Task: estimate the r²SCAN+rVV10 result for CsLi2TaSe4 (Ama2).
Answer: E above hull 10 meV per atom, cohesive energy per atom 4.16 eV/atom, ρ 4.39 g/cm^3 and formation energy E_f calculated with spin–orbit coupling (SOC) -1.259 eV/atom

Q: What does r²SCAN+rVV10 give for Rb2TlPuCl6 (P21/c)?
A: The E above hull is 46 meV per atom, the cohesive energy per atom is 3.73 eV/atom, the ρ is 4.18 g/cm^3 and the formation energy E_f calculated with spin–orbit coupling (SOC) is -2.142 eV/atom.

Q: What does r²SCAN+U give for MgFe4(PO4)4 (P-1)?
A: The E above hull is 86 meV per atom and the ρ is 2.92 g/cm^3.

Task: estimate the r²SCAN+U result for HfVF6 (C2/m).
Answer: E above hull 0.0 meV per atom, ρ 4.33 g/cm^3 and formation energy E_f calculated with spin–orbit coupling (SOC) -3.681 eV/atom

Q: What does r²SCAN+rVV10 give for SrPdCl6 (R-3m)?
A: The E above hull is 64 meV per atom, the cohesive energy per atom is 3.21 eV/atom and the ρ is 3.42 g/cm^3.

Task: estimate the r²SCAN+rVV10 result for Ba5SrS6 (C2/m).
Answer: E above hull 10 meV per atom, cohesive energy per atom 5.07 eV/atom and ρ 4.22 g/cm^3

Q: What does r2SCAN give for BaSbO2Cl (Cmcm)?
A: The E above hull is 0.0 meV per atom, the cohesive energy per atom is 4.64 eV/atom, the ρ is 5.15 g/cm^3 and the formation energy E_f calculated with spin–orbit coupling (SOC) is -2.321 eV/atom.

Q: What does r²SCAN+rVV10 give for LiScPo2 (P-3m1)?
A: The E above hull is 0.0 meV per atom, the cohesive energy per atom is 3.79 eV/atom, the ρ is 7.05 g/cm^3 and the formation energy E_f calculated with spin–orbit coupling (SOC) is -1.005 eV/atom.

Task: estimate the r2SCAN result for NaTi2O2(AsO4) (C2/c).
Answer: E above hull 72 meV per atom, cohesive energy per atom 5.61 eV/atom and ρ 3.44 g/cm^3

Task: estimate the r²SCAN+rVV10 result for C18H18ClNO (P-1).
Answer: E above hull 192 meV per atom, cohesive energy per atom 4.96 eV/atom and ρ 1.37 g/cm^3

Q: What does r²SCAN+U give for Rb2NaFeO4 (C2)?
A: The E above hull is 43 meV per atom and the ρ is 3.69 g/cm^3.

Q: What does r2SCAN give for K3Ho2YO6 (C2/m) (remark: 4f levels left out)?
A: The E above hull is 0.0 meV per atom and the ρ is 5.52 g/cm^3.

Task: estimate the r2SCAN result for K-phase YSiO2N (C2/c).
Answer: E above hull 0.0 meV per atom, cohesive energy per atom 6.73 eV/atom and ρ 4.17 g/cm^3

Q: What does r²SCAN+rVV10 give for Rb2CdZn2Se4 (C2/m)?
A: The E above hull is 18 meV per atom, the cohesive energy per atom is 2.94 eV/atom and the ρ is 5.04 g/cm^3.

Task: estimate the r²SCAN+rVV10 result for NaHgReO4 (Cmcm).
Answer: E above hull 106 meV per atom, cohesive energy per atom 4.64 eV/atom, ρ 5.85 g/cm^3 and formation energy E_f calculated with spin–orbit coupling (SOC) -1.582 eV/atom

Q: What does r²SCAN+U give for CoU2O6 (P321)?
A: The E above hull is 0.0 meV per atom and the ρ is 8.65 g/cm^3.